According to PBE+U, AgMnPO$_4$ in P$\bar{1}$ has a magnetic moment per formula unit of 0.00 μB.
According to r²SCAN, intermetallic Fe$_2$Pt$_2$PdNi$_2$ in C2/m has a total magnetic moment of 8.65 μB per formula unit.
According to r²SCAN, intermetallic NiCuAl in P4mm has a magnetic moment of 0.00 μB/formula unit.
According to r²SCAN, W$_3$SiN$_6$ in P$\bar{3}$m1 has a net moment per formula unit of 0.00 μB.
At the LDA (VWN) level, TaIrTiAl in F-43m (remark: not the ground state) shows a net magnetic moment of 1.81 μB per formula unit.
At the r2SCAN+rVV10 level, Ge$_4$Te$_3$Se$_4$ in P$\bar{3}$ shows a total spin moment of 0.00 μB per formula unit.
According to r²SCAN, Mn2GaPo in I4/mmm has a total spin moment of 0.00 μB/formula unit.
At the PBEsol level, TaOsC (tantalum osmium carbide) in P3 shows a total spin moment of 0.00 μB/formula unit.
According to r2SCAN+rVV10, ScGa$_2$S$_4$ (scandium gallium sulfide) in R$\bar{3}$m has a magnetic moment of 0.00 μB/formula unit.
At the r2SCAN+U level, spinel CoFe$_2$O$_4$ in Fd$\bar{3}$m shows a net magnetic moment of 7.0 μB per formula unit.
At the r²SCAN level, NiSnSb$_2$ (nickel tin antimonide) in P$\bar{1}$ shows a total spin moment of 0.00 μB/formula unit.
According to r²SCAN, intermetallic Ta$_3$Sn in Pm$\bar{3}$n has a net moment per formula unit of 0.00 μB.
According to revPBE+D3, half-Heusler TiNiSb has a magnetic moment of 0.00 μB/formula unit.
According to r2SCAN+rVV10, NbIn$_{31}$Sb$_{32}$ (niobium indium antimonide) in P$\bar{4}$3m has a net magnetic moment of 0.00 μB per formula unit.
At the r2SCAN+rVV10 level, intermetallic CaMgBi in I4/mmm shows a net moment per formula unit of 0.00 μB.
At the r²SCAN level, U$_2$SbO$_2$ in I4/mmm shows a magnetic moment per formula unit of 5.0 μB.
According to r²SCAN, beta-LiPb has a net moment per formula unit of 0.00 μB.
According to r²SCAN, WB$_2$O$_6$ in C2/c has a net magnetic moment per f.u. of 0.00 Bohr magnetons.
At the r²SCAN level, MgTaNbO6 in P21/c shows a total magnetic moment of 0.00 μB per formula unit.
At the r²SCAN level, LiAgMgS$_2$ (lithium silver magnesium sulfide) in P3m1 shows a net moment per formula unit of 0.00 μB.
According to r²SCAN, ScAlSi (scandium aluminum silicide) in Cmcm has a total spin moment of 0.00 μB/formula unit.
According to PBE, intermetallic Mg$_4$CePtAg$_2$ in R$\bar{3}$m (remark: another spin order may be lower) has a net magnetic moment of 1.06 μB per formula unit.
According to PBEsol, MgGeAs in Imm2 has a total spin moment per formula unit of 0.00 μB.
According to PBE, CsEuCl$_3$ (cesium europium chloride) in Pnma has a magnetic moment of 7.0 μB/formula unit.
At the rev-vdW-DF2 level, LuTe$_2$ (lutetium telluride) in P$\bar{3}$m1 shows a magnetic moment of 0.00 μB/formula unit.
At the r²SCAN level, Mn$_2$Fe$_3$Si$_3$ (manganese iron silicide) in Cmcm shows a total magnetic moment of 11.8 μB/formula unit.
At the r²SCAN level, TaNiB in P-62m shows a magnetic moment of 0.00 μB per formula unit.
According to r²SCAN, NaCaVO$_4$ (sodium calcium vanadium oxide) in Cmcm has a magnetic moment per formula unit of 0.00 μB.
At the r²SCAN level, intermetallic VMn$_2$Ga in I4/mmm (remark: doubtful; another spin order may be lower) shows a net magnetic moment per f.u. of 4.46 Bohr magnetons.
At the PBE+U level, Sr$_2$NiTl$_2$O$_6$ (strontium nickel thallium oxide) in I4/mmm shows a magnetic moment of 0.00 μB per formula unit.
According to r²SCAN, PtAs2 in Pa-3 has a net moment of 0.00 μB/formula unit.
According to HSE06, Cu4MoO5 in P-43m has a magnetic moment of 0.00 μB/formula unit.